Calculated properties

Formula  Space group  System  Functional  Result
lanthanum cobalt tin carbide (La₂Co₂SnC)  Immm  -  r2SCAN meta-GGA  resistivity times mean free path along worst axis 30.0 ×10⁻¹⁶ Ω m²
indium oxide (In₂O₃)  C2/m  fixed Sc₂O₃ cell  GGA-PBEsol  static dielectric constant 16
gadolinium rhenium hydride (GdReH₉)  P6₃/mmc  -  r2SCAN meta-GGA  calculated least direct gap 0.30 eV; calculated band gap with spin-orbit coupling 0.09 eV
Ag₂ZnSiSTe₃  Cm  -  GGA-PBEsol  bulk modulus 53 GPa
La₂Pd₅Sn intermetallic  I4mm  -  r2SCAN meta-GGA  states at the Fermi level 0.12 per eV per atom
thallium americium fluoride (TlAm₂F₈)  C2/m  -  r2SCAN meta-GGA  states at Fermi level with spin-orbit coupling 0.69 per eV per atom
C12H14O4Zn  Cc  -  r2SCAN+rVV10  volume 8 Å³ per atom
Sr₂BaAl intermetallic  P4mm  -  HISS  bulk modulus 16 GPa
Rb₄GeS₄  P4₂/nmc  -  r2SCAN+rVV10  energy above hull 19 meV/atom; cohesive energy 3.42 eV/atom; density 3.15 g/cm³
Sc6Ru7Al16  Fm-3m  (210) surface  GGA-PBEsol  surface energy 2.0 J/m²
KPuO(AsO₄)  C2/c  -  HSE06 hybrid DFT  calculated band gap 2.8 eV
Mn2Ni2IrPtAl2  P-4m2  -  r2SCAN meta-GGA  resistivity times mean free path along worst axis 11.5 ×10⁻¹⁶ Ω m²; spin polarisation of current 59 %